DFT results

| Formula | Symmetry | Functional | Remark | Result |
|---|---|---|---|---|
| S4Se2W3 | P-6m2 | r²SCAN and r²SCAN+rVV10 | signs depend on the cell's orientation | electro-optic coefficient r22 -0.34 pm/V |
| Zn(IO3)(OH) | Cc | r²SCAN and r²SCAN+rVV10 | signs depend on the cell's orientation | electro-optic coefficient r11 1.72 pm/V; electro-optic coefficient r62 1.39 pm/V; electro-optic coefficient r51 1.32 pm/V; electro-optic coefficient r53 -0.45 pm/V |
| As3SbSi2Zn2 | C2 | DFT (r2SCAN) | signs depend on the cell's orientation | electro-optic coefficient r32 2.35 pm/V; electro-optic coefficient r43 2.20 pm/V; electro-optic coefficient r41 2.02 pm/V; electro-optic coefficient r52 1.77 pm/V; electro-optic coefficient r63 1.73 pm/V; electro-optic coefficient r61 -1.73 pm/V |
| GaO4ScZn | R3m | DFT (r2SCAN) | signs depend on the cell's orientation | electro-optic coefficient r33 1.50 pm/V; electro-optic coefficient r22 0.50 pm/V; electro-optic coefficient r51 -0.29 pm/V; electro-optic coefficient r13 0.29 pm/V |
| OSeSrZn | Cmc2_1 | DFT (r2SCAN) | signs depend on the cell's orientation | electro-optic coefficient r33 -1.46 pm/V; electro-optic coefficient r23 -0.90 pm/V; electro-optic coefficient r51 0.70 pm/V; electro-optic coefficient r13 0.64 pm/V; electro-optic coefficient r42 -0.59 pm/V |
| Rb2Se2Te | Cmc2_1 | r²SCAN and r²SCAN+rVV10 | signs depend on the cell's orientation | electro-optic coefficient r33 43.3 pm/V; electro-optic coefficient r51 38.6 pm/V; electro-optic coefficient r13 34.3 pm/V; electro-optic coefficient r42 2.61 pm/V; electro-optic coefficient r23 2.40 pm/V |
| enargite-type Cu3PS4 | - | DFT (r2SCAN) | signs depend on the cell's orientation | electro-optic coefficient r33 2.02 pm/V; electro-optic coefficient r23 -1.44 pm/V; electro-optic coefficient r42 -0.91 pm/V; electro-optic coefficient r51 -0.50 pm/V; electro-optic coefficient r13 -0.48 pm/V |
| Al2BaMg2N4 | Cm | DFT (r2SCAN) | signs depend on the cell's orientation | electro-optic coefficient r13 0.48 pm/V; electro-optic coefficient r51 0.40 pm/V; electro-optic coefficient r23 0.22 pm/V; electro-optic coefficient r42 0.11 pm/V |